DFT results

crystal, space group, system, theory, result
monoclinic Cu2HgSnSe3S, "Cm, no. 8", at 300 K, r2SCAN meta-GGA, frequency below which heat is carried in 100 nm grains (50%) 30 cm-1; frequency below which heat is carried in 100 nm grains (90%) 89 cm-1
triclinic AgCo2F6, "P-1, no. 2", at 300 K, r2SCAN+U, frequency below which heat is carried in 100 nm grains (50%) 68 cm-1; frequency below which heat is carried in 100 nm grains (90%) 223 cm-1
Ba3Si6O12N2, P-3, at 300 K, r2SCAN meta-GGA, frequency below which heat is carried in 100 nm grains (50%) 98 cm-1; frequency below which heat is carried in 100 nm grains (90%) 477 cm-1
Na2MoO4, Fd-3m, at 300 K, r2SCAN meta-GGA, frequency below which heat is carried in 100 nm grains (50%) 78 cm-1; frequency below which heat is carried in 100 nm grains (90%) 353 cm-1
orthorhombic CuNi3O4, "Cmmm, no. 65", at 300 K, r2SCAN+U, frequency below which heat is carried in 100 nm grains (50%) 132 cm-1; frequency below which heat is carried in 100 nm grains (90%) 272 cm-1
orthorhombic Rb2BiMoO4(PO4), "Ibca, no. 73", at 300 K, r2SCAN meta-GGA, frequency below which heat is carried in 100 nm grains (50%) 73 cm-1
MgMnSiO4, Pnma, at 600 K, r2SCAN+U, frequency below which heat is carried in 100 nm grains (50%) 100 cm-1; frequency below which heat is carried in 100 nm grains (90%) 350 cm-1
orthorhombic LaAuO3, "Pbcm, no. 57", at 300 K, r2SCAN meta-GGA, frequency below which heat is carried in 100 nm grains (50%) 68 cm-1; frequency below which heat is carried in 100 nm grains (90%) 152 cm-1
rhombohedral MgTe6O13, "R-3, no. 148", at 600 K, r2SCAN meta-GGA, frequency below which heat is carried in 100 nm grains (50%) 35 cm-1; frequency below which heat is carried in 100 nm grains (90%) 212 cm-1
SrZrGe2O7, C2, at 300 K, r2SCAN meta-GGA, frequency below which heat is carried in 100 nm grains (50%) 96 cm-1; frequency below which heat is carried in 100 nm grains (90%) 304 cm-1
Sr4Ti5Si4O22, C2/m, at 600 K, r2SCAN meta-GGA, frequency below which heat is carried in 100 nm grains (50%) 77 cm-1; frequency below which heat is carried in 100 nm grains (90%) 404 cm-1
tetragonal HfZrSi2O8, "I-4m2, no. 119", at 600 K, r2SCAN meta-GGA, frequency below which heat is carried in 100 nm grains (50%) 105 cm-1; frequency below which heat is carried in 100 nm grains (90%) 444 cm-1
orthorhombic K2NaAlAs2, "Ibam, no. 72", at 300 K, r2SCAN+rVV10, frequency below which heat is carried in 100 nm grains (50%) 59 cm-1; frequency below which heat is carried in 100 nm grains (90%) 195 cm-1
monoclinic Fe3Ga4, "C2/m, no. 12", at 600 K, r2SCAN meta-GGA, frequency below which heat is carried in 100 nm grains (50%) 53 cm-1; frequency below which heat is carried in 100 nm grains (90%) 180 cm-1
tetragonal Li2RuF6, "P42/mnm, no. 136", at 300 K, r2SCAN meta-GGA, frequency below which heat is carried in 100 nm grains (50%) 78 cm-1; frequency below which heat is carried in 100 nm grains (90%) 243 cm-1
orthorhombic TlP5, "Pmc21, no. 26", at 300 K, r2SCAN meta-GGA, frequency below which heat is carried in 100 nm grains (50%) 131 cm-1; frequency below which heat is carried in 100 nm grains (90%) 297 cm-1
CuNiFeF6, P42nm, at 300 K, r2SCAN+U, frequency below which heat is carried in 100 nm grains (50%) 85 cm-1; frequency below which heat is carried in 100 nm grains (90%) 209 cm-1
tetragonal CdZnSn2Sb4, "I-4, no. 82", at 600 K, r2SCAN+rVV10, frequency below which heat is carried in 100 nm grains (50%) 37 cm-1; frequency below which heat is carried in 100 nm grains (90%) 91 cm-1
rhombohedral YSF, "R-3m, no. 166", at 600 K, r2SCAN meta-GGA, frequency below which heat is carried in 100 nm grains (50%) 76 cm-1; frequency below which heat is carried in 100 nm grains (90%) 189 cm-1
monoclinic RbTaCl6, "C2/c, no. 15", at 300 K, r2SCAN+rVV10, frequency below which heat is carried in 100 nm grains (50%) 32 cm-1; frequency below which heat is carried in 100 nm grains (90%) 163 cm-1
tetragonal RaAc2PtO5, "P4/mbm, no. 127", at 300 K, r2SCAN meta-GGA, frequency below which heat is carried in 100 nm grains (50%) 83 cm-1; frequency below which heat is carried in 100 nm grains (90%) 284 cm-1
double perovskite Ba2LuRuO6, -, at 600 K, r2SCAN meta-GGA, frequency below which heat is carried in 100 nm grains (50%) 97 cm-1; frequency below which heat is carried in 100 nm grains (90%) 221 cm-1
monoclinic Y2ScAlO6, "P21/c, no. 14", at 600 K, r2SCAN meta-GGA, frequency below which heat is carried in 100 nm grains (50%) 88 cm-1; frequency below which heat is carried in 100 nm grains (90%) 342 cm-1
trigonal Sr2CaO3, "P-3m1, no. 164", at 300 K, r2SCAN meta-GGA, frequency below which heat is carried in 100 nm grains (50%) 103 cm-1; frequency below which heat is carried in 100 nm grains (90%) 256 cm-1